Calculated properties

Pt3PO4F3 in R3, no. 146; DFT-PBE; unit-cell volume (hexagonal axes): 538.5 Å³; number of atoms in the cell: 33